DFT results

| compound | symmetry | case | functional | remark | result |
|---|---|---|---|---|---|
| Bi2Mo3O12 | P21/c | Pb on Bi's site, site 4e at 0.09 0.13 0.42, in the growth that favours it most | r²SCAN with HSE06 band edges | further charges may be stable | formation energy (EF = Eg/2) 0.81 eV |
| Bi₃In₂La | Cmmm, orthorhombic | - | r²SCAN+rVV10 | - | interband ε2 at 3 eV 15; interband ε2 at 5 eV 4.7 |
| Al₂In₂PAs₃ | Cm, monoclinic | - | DFT (r2SCAN) | - | lowest Γ-point phonon frequency excluding acoustic modes (imaginary reported as negative) 50.09 1/cm |
| LaAsP₄ | P2₁/m, monoclinic | - | DFT (r2SCAN) | - | EFG Vzz (La) 8.80 ×10²¹ V/m²; η of the EFG at La 0.30; absolute value of the nuclear quadrupole coupling constant of lanthanum 43.9 MHz; highest La NQR frequency 9.31 MHz; EFG Vzz (As) -29.4 ×10²¹ V/m²; η of the EFG at As 0.36 |